Computed values

1. Pt2TeSe3 in C2/m: r2SCAN + SOC (remark: The undoped crystal's own electrons and holes change the coefficient by 10 μV/K or more up to 10²⁰ per cm³ at 300 K, up to 10²⁰ at 600 K and up to 10²¹ at 900 K, and the second set's often at heavier doping and lower temperature too. Those values, of which some even have their sign reversed, hang on the gap, and on giving electrons and holes the same relaxation time. r2SCAN usually makes a gap too narrow. HSE06 gives these bands a gap of 0.30 eV) S (undoped, highest-σ direction, 300 K) -171 μV K⁻¹, S (undoped, highest-σ direction, 600 K) -114 μV K⁻¹, S (undoped, highest-σ direction, 900 K) -95 μV K⁻¹, S (undoped, second-best conducting axis, 300 K) -52 μV K⁻¹, S (undoped, second-best conducting axis, 600 K) -70 μV K⁻¹, S (undoped, second-best conducting axis, 900 K) -93 μV K⁻¹